DFT results

With r2SCAN, we obtain for Ti2NiAs2 (P6_3/mmc, no. 194) an energy above hull (E_hull) of 67 meV/atom, an atomisation energy per atom of 4.80 eV per atom, a total DOS at the Fermi energy of 0.27 per eV per atom, an unrenormalised electronic heat capacity coefficient of 3.15 mJ/(mol K²) and a crystallographic density Dx of 6.60 g/cc.

Calculations on In4CrBr7 (C2/m) with r2SCAN+U+rVV10 yield an energy above hull (E_hull) of 49 meV/atom, a total DOS at the Fermi energy of 0.26 per eV per atom, an unrenormalised electronic heat capacity coefficient of 7.3 mJ/(mol K²) and a crystallographic density Dx of 4.94 g/cc.

Calculations on Ag2CdSiS4 (I-42m, no. 121) with r2SCAN yield a vibrational entropy S_vib at T = 50 K of 56.0 J/(mol K), a vibrational entropy S_vib at T = 100 K of 117.6 J/(mol K), a vibrational entropy S_vib at T = 200 K of 212.8 J/(mol K), a vibrational entropy S_vib at T = 298 K of 280.8 J/(mol K), a vibrational entropy S_vib at T = 600 K of 412.0 J/(mol K) and a vibrational entropy S_vib at T = 1000 K of 512.0 J/(mol K).

With r2SCAN, we obtain for La2YAg (P4mm, no. 99) an energy above hull (E_hull) of 14 meV/atom, an atomisation energy per atom of 3.86 eV per atom, a total DOS at the Fermi energy of 0.84 per eV per atom, an unrenormalised electronic heat capacity coefficient of 7.96 mJ/(mol K²) and a crystallographic density Dx of 6.31 g/cc.

With PBEsol+DMFT, we obtain for PtNi3 (R-3m) a γ of 40.92 mJ/(mol K²).

Calculations on GaAl3N4 (Pm) with r2SCAN yield a vibrational entropy S_vib at T = 50 K of 1.6 J/(mol K), a vibrational entropy S_vib at T = 100 K of 12.8 J/(mol K), a vibrational entropy S_vib at T = 200 K of 49.6 J/(mol K), a vibrational entropy S_vib at T = 298 K of 91.2 J/(mol K), a vibrational entropy S_vib at T = 600 K of 197.6 J/(mol K) and a vibrational entropy S_vib at T = 1000 K of 291.2 J/(mol K).

With PBEsol+DMFT, we obtain for V3Se (Pm-3n, no. 223) a γ of 7.764 mJ/(mol K²).

Calculations on Zr6PdN (P-1, no. 2) with r2SCAN yield an energy above hull (E_hull) of 102 meV/atom, an atomisation energy per atom of 5.99 eV per atom, a total DOS at the Fermi energy of 0.86 per eV per atom, an unrenormalised electronic heat capacity coefficient of 16.32 mJ/(mol K²) and a crystallographic density Dx of 7.04 g/cc.

With PBEsol+DMFT, we obtain for CoNi2Ga (P4/mmm, no. 123) (-3% (001) biaxial strain) a γ of 40.16 mJ/(mol K²).

With r2SCAN, we obtain for Y4Co2Sn5 (C2/m) an energy above hull (E_hull) of 32 meV/atom, an atomisation energy per atom of 4.45 eV per atom, a total DOS at the Fermi energy of 0.45 per eV per atom, an unrenormalised electronic heat capacity coefficient of 11.8 mJ/(mol K²), a crystallographic density Dx of 6.84 g/cc and an E_form (SOC) of -0.609 eV per atom.

With r2SCAN, we obtain for La6Co13Pb (I4/mcm, no. 140) an energy above hull (E_hull) of 14 meV/atom, an atomisation energy per atom of 4.51 eV per atom, a total DOS at the Fermi energy of 0.63 per eV per atom, an unrenormalised electronic heat capacity coefficient of 29.6 mJ/(mol K²), a crystallographic density Dx of 7.83 g/cc and an E_form (SOC) of -0.125 eV per atom.

Calculations on Ca2VO4Cl (Pbcm, no. 57) with r2SCAN yield a CV,m at 50 K of 28.8 J/(mol K), a CV,m at 100 K of 80.0 J/(mol K), a CV,m at 200 K of 133.6 J/(mol K), a CV,m at 298 K of 157.6 J/(mol K), a CV,m at 600 K of 184.8 J/(mol K) and a CV,m at 1000 K of 193.6 J/(mol K).

With PBEsol+DMFT, we obtain for Cr2InB2 (Cmmm, no. 65) a γ of 11.865 mJ/(mol K²).

With r2SCAN, we obtain for K2Hf3OF12 (R-3m, no. 166) a vibrational entropy S_vib at T = 50 K of 36 J/(mol K), a vibrational entropy S_vib at T = 100 K of 121 J/(mol K), a vibrational entropy S_vib at T = 200 K of 295 J/(mol K), a vibrational entropy S_vib at T = 298 K of 434 J/(mol K), a vibrational entropy S_vib at T = 600 K of 718 J/(mol K) and a vibrational entropy S_vib at T = 1000 K of 941 J/(mol K).

Calculations on Ba2HfSe2S2 (I4/mmm, no. 139) with r2SCAN+rVV10 yield a vibrational entropy S_vib at T = 50 K of 46.2 J/(mol K), a vibrational entropy S_vib at T = 100 K of 119.0 J/(mol K), a vibrational entropy S_vib at T = 200 K of 219.1 J/(mol K), a vibrational entropy S_vib at T = 298 K of 284.2 J/(mol K), a vibrational entropy S_vib at T = 600 K of 403.2 J/(mol K) and a vibrational entropy S_vib at T = 1000 K of 491.4 J/(mol K).

Calculations on dolomite-type SrSn(BO3)2 with r2SCAN yield a CV,m at 50 K of 26 J/(mol K), a CV,m at 100 K of 68 J/(mol K), a CV,m at 200 K of 124 J/(mol K), a CV,m at 298 K of 159 J/(mol K), a CV,m at 600 K of 212 J/(mol K) and a CV,m at 1000 K of 233 J/(mol K).

Calculations on NiPtSb (P2_1/m, no. 11) with r2SCAN yield an energy above hull (E_hull) of 83 meV/atom, an atomisation energy per atom of 4.53 eV per atom, a total DOS at the Fermi energy of 0.33 per eV per atom, an unrenormalised electronic heat capacity coefficient of 2.37 mJ/(mol K²), a crystallographic density Dx of 13.08 g/cc and an E_form (SOC) of -0.204 eV per atom.

Calculations on Ca2LaNi (P4mm, no. 99) with PBEsol+DMFT yield a γ of 8.960 mJ/(mol K²).

With r2SCAN, we obtain for La4PdSn8 (Pmm2, no. 25) an energy above hull (E_hull) of 20 meV/atom, an atomisation energy per atom of 4.28 eV per atom, a total DOS at the Fermi energy of 0.37 per eV per atom, an unrenormalised electronic heat capacity coefficient of 11.4 mJ/(mol K²), a crystallographic density Dx of 7.17 g/cc and an E_form (SOC) of -0.754 eV per atom.

Calculations on TiCoNi (I4mm) (at 7.5 GPa) with PBEsol+DMFT yield a γ of 20.937 mJ/(mol K²).

With PBEsol+DMFT, we obtain for a (10-11) film of Mo2O3 (about 10 Å thick) a γ of 7.890 mJ/(mol K²).

With PBEsol+DMFT, we obtain for Cr4GeC2As (P-6m2, no. 187) a γ of 46.080 mJ/(mol K²).

Calculations on LaFePdSb2 (P4/nmm, no. 129) with PBEsol+DMFT yield a γ of 15.795 mJ/(mol K²).

With PBEsol+DMFT, we obtain for RhPtAgAl (F-43m) (at 10 GPa) a γ of 5.060 mJ/(mol K²).

With r2SCAN, we obtain for Ca2AuGe (P4/mmm) an energy above hull (E_hull) of 78 meV/atom, an atomisation energy per atom of 3.59 eV per atom, a total DOS at the Fermi energy of 0.37 per eV per atom, an unrenormalised electronic heat capacity coefficient of 3.52 mJ/(mol K²), a crystallographic density Dx of 6.17 g/cc and an E_form (SOC) of -0.721 eV per atom.

With PBEsol+DMFT, we obtain for Ta2RuGe2 (P4/mbm, no. 127) a γ of 3.170 mJ/(mol K²).

With PBEsol+DMFT, we obtain for WRu5Si4 (P4/mmm, no. 123) a γ of 7.11 mJ/(mol K²).

With r2SCAN, we obtain for La4Ni2Pd5 (P2/m, no. 10) an energy above hull (E_hull) of 46 meV/atom, an atomisation energy per atom of 4.82 eV per atom, a total DOS at the Fermi energy of 0.54 per eV per atom, an unrenormalised electronic heat capacity coefficient of 13.9 mJ/(mol K²) and a crystallographic density Dx of 8.46 g/cc.

Calculations on PtSnP (P2_1/c, no. 14) with r2SCAN yield an energy above hull (E_hull) of 62 meV/atom, an atomisation energy per atom of 4.66 eV per atom, a total DOS at the Fermi energy of 0.03 per eV per atom, an unrenormalised electronic heat capacity coefficient of 0.18 mJ/(mol K²), a crystallographic density Dx of 9.87 g/cc and an E_form (SOC) of -0.544 eV per atom.

Calculations on Rb3Tl2PaSe6 (C2/m, no. 12) with r2SCAN+rVV10 yield an energy above hull (E_hull) of 51 meV/atom, an atomisation energy per atom of 3.66 eV per atom, a total DOS at the Fermi energy of 0.26 per eV per atom, an unrenormalised electronic heat capacity coefficient of 7.3 mJ/(mol K²), a crystallographic density Dx of 5.98 g/cc and an E_form (SOC) of -1.126 eV per atom.

With r2SCAN, we obtain for Ta6RhSb (Pm-3, no. 200) an energy above hull (E_hull) of 91 meV/atom, an atomisation energy per atom of 7.14 eV per atom, a total DOS at the Fermi energy of 1.15 per eV per atom, an unrenormalised electronic heat capacity coefficient of 21.60 mJ/(mol K²), a crystallographic density Dx of 15.34 g/cc and an E_form (SOC) of -0.183 eV per atom.

Calculations on BaGa2Se4 (Cccm, no. 66) with r2SCAN, harmonic, at constant volume yield a harmonic heat capacity CV at 298 K (r2SCAN) of 166.6 J/(mol K).